First-principles data

1. Ca2Fe2Co3C4 in Fmmm: r2SCAN principal component of the electric field gradient at the carbon site 1.19 ×10²¹ V/m², C quadrupolar asymmetry parameter η_Q 0.48
2. HfZrO in P21/c: r2SCAN principal component of the electric field gradient at the hafnium site -5.83 ×10²¹ V/m², Hf quadrupolar asymmetry parameter η_Q 0.88, magnitude of the Hf quadrupole coupling constant 475 MHz, highest Hf NQR frequency 93.3 MHz, principal component of the electric field gradient at the zirconium site 3.37 ×10²¹ V/m², Zr quadrupolar asymmetry parameter η_Q 0.64
3. C15b Laves phase CaMgNi4: r2SCAN principal component of the electric field gradient at the calcium site 0.00 ×10²¹ V/m², principal component of the electric field gradient at the magnesium site 0.00 ×10²¹ V/m², principal component of the electric field gradient at the nickel site -1.49 ×10²¹ V/m², Ni quadrupolar asymmetry parameter η_Q 0.00, magnitude of the Ni quadrupole coupling constant 5.83 MHz, highest Ni NQR frequency 2.92 MHz
4. Tl3Sr2USe6 in C2/m: r²SCAN+rVV10 principal component of the electric field gradient at the strontium site 2.17 ×10²¹ V/m², Sr quadrupolar asymmetry parameter η_Q 0.44, magnitude of the Sr quadrupole coupling constant 16.0 MHz, highest Sr NQR frequency 2.62 MHz
5. Na15Sn4 in I-43d: r2SCAN principal component of the electric field gradient at the tin site 0.90 ×10²¹ V/m², Sn quadrupolar asymmetry parameter η_Q 0.00
6. PuRuSi in Pnma: r2SCAN principal component of the electric field gradient at the ruthenium site 3.74 ×10²¹ V/m², Ru quadrupolar asymmetry parameter η_Q 0.43, magnitude of the Ru quadrupole coupling constant 41.6 MHz, highest Ru NQR frequency 12.1 MHz, principal component of the electric field gradient at the silicon site -1.88 ×10²¹ V/m², Si quadrupolar asymmetry parameter η_Q 0.95
7. KTl2Sc3F12 in R-3m: r2SCAN principal component of the electric field gradient at the scandium site -4.15 ×10²¹ V/m², Sc quadrupolar asymmetry parameter η_Q 0.21, magnitude of the Sc quadrupole coupling constant 22.1 MHz, highest Sc NQR frequency 4.71 MHz
8. La2Ni4CuGa3 in P-4m2: r2SCAN principal component of the electric field gradient at the lanthanum site -2.03 ×10²¹ V/m², La quadrupolar asymmetry parameter η_Q 0.13, magnitude of the La quadrupole coupling constant 10.1 MHz, highest La NQR frequency 2.16 MHz, principal component of the electric field gradient at the copper site 1.46 ×10²¹ V/m², Cu quadrupolar asymmetry parameter η_Q 0.00
9. Yb4Os7Ge6 in Im-3m: r2SCAN principal component of the electric field gradient at the germanium site -0.78 ×10²¹ V/m², magnitude of the Ge quadrupole coupling constant 3.71 MHz, highest Ge NQR frequency 0.617 MHz
10. C7H4FeN2O6 in Pna21: r²SCAN+rVV10 principal component of the electric field gradient at the iron site 13.6 ×10²¹ V/m², Fe quadrupolar asymmetry parameter η_Q 0.49
11. Sr3Sn2O7 in Cmcm: r2SCAN principal component of the electric field gradient at the tin site -4.56 ×10²¹ V/m², Sn quadrupolar asymmetry parameter η_Q 0.35
12. SrCaPd5As2 in P4/mmm: r2SCAN principal component of the electric field gradient at the strontium site -3.30 ×10²¹ V/m², Sr quadrupolar asymmetry parameter η_Q 0.00, magnitude of the Sr quadrupole coupling constant 24.4 MHz, highest Sr NQR frequency 4.06 MHz, principal component of the electric field gradient at the calcium site 0.78 ×10²¹ V/m², Ca quadrupolar asymmetry parameter η_Q 0.00
13. CsK2Au3 in P4/mmm: r2SCAN principal component of the electric field gradient at the cesium site -3.61 ×10²¹ V/m², Cs quadrupolar asymmetry parameter η_Q 0.00, magnitude of the Cs quadrupole coupling constant 0.300 MHz, highest Cs NQR frequency 0.064 MHz, principal component of the electric field gradient at the potassium site 0.70 ×10²¹ V/m², K quadrupolar asymmetry parameter η_Q 0.00
14. Fe3Ti(PO4)6 in R3: r²SCAN+U principal component of the electric field gradient at the titanium site 0.32 ×10²¹ V/m², Ti quadrupolar asymmetry parameter η_Q 0.00, magnitude of the Ti quadrupole coupling constant 1.92 MHz, highest Ti NQR frequency 0.412 MHz
15. Rb2Sc2In2O7 in P-31m: r2SCAN principal component of the electric field gradient at the rubidium site -7.60 ×10²¹ V/m², Rb quadrupolar asymmetry parameter η_Q 0.00, magnitude of the Rb quadrupole coupling constant 24.5 MHz, highest Rb NQR frequency 12.3 MHz, principal component of the electric field gradient at the scandium site 1.06 ×10²¹ V/m², Sc quadrupolar asymmetry parameter η_Q 0.00
16. Co3FeO8 in Cc: r²SCAN+U principal component of the electric field gradient at the iron site -1.77 ×10²¹ V/m², Fe quadrupolar asymmetry parameter η_Q 0.29